With r2SCAN meta-GGA, we obtain for ScZr2NbZn8 intermetallic (No. 160) a volume of the conventional unit cell (hexagonal axes, Z = 3) of 579.6 Å³.

Calculations on MgPbSnSe3 (magnesium lead tin selenide) (No. 156) with LAK yield a cell volume V (6 atoms) of 163.0 Å³.

With r2SCAN meta-GGA, we obtain for MgZn2O3 (magnesium zinc oxide) (No. 44) a volume of the conventional unit cell of 142.2 Å³, a number of formula units Z of 2 and a volume per atom of 11.85 Å³.

With GGA-PBE, we obtain for Pt3Sb2Se2 (No. 199) a cell volume of 608.2 Å³ and a number of formula units Z of 4.

With GGA-PBE, we obtain for Pb3Si3P8 (Pm) a volume of the conventional unit cell of 355.2 Å³ and a number of atoms in the cell of 14.

Calculations on Ti2Pd intermetallic (No. 69) with EAM (force field) yield a conventional cell volume (12 atoms) of 206.0 Å³.

With r2SCAN meta-GGA, we obtain for RbNa2NpO5 (rubidium sodium neptunium oxide) (No. 71) a cell volume of 285.7 Å³, a number of formula units Z of 2 and a volume per atom of 15.87 Å³.

Calculations on Fe3Co3Pt2 intermetallic (No. 25) with MACE-MPA-0 (machine-learned potential) yield a cell volume V of 101.4 Å³ and a number of formula units Z of 1.